Calculated properties

According to HSE06 hybrid DFT, AgMnO3 in P4/mbm has a computed band gap of 0.51 eV.